DFT results

According to r2SCAN+rVV10, the Cr (110)/Mg-terminated MgB$_{2}$ (0001) interface has an interface spacing of 2.48 angstrom. At the r2SCAN+rVV10 level, the TiN (001)/CaF$_{2}$ (111) interface shows an interface spacing of 2.13 angstrom. According to r2SCAN+rVV10, the AgMg (110)/MgF$_{2}$ (101) interface has an interface spacing of 2.07 angstrom. At the r2SCAN+rVV10 level, the Y (0001)/HfC (110) interface shows an interface spacing of 2.02 angstrom.